DFT results

Na3Cu3P2 in P-3m1; r²SCAN+rVV10; formation energy: -0.27 eV/atom
ZrCu2P2 in P-3m1; r²SCAN+rVV10; volume: 15.3 Å³/atom
NaSi2P5 in C2/m; r²SCAN+rVV10; formation energy: -0.26 eV/atom
NaSnF3 in P63mc; r2SCAN; electronic permittivity by r2SCAN: 2.38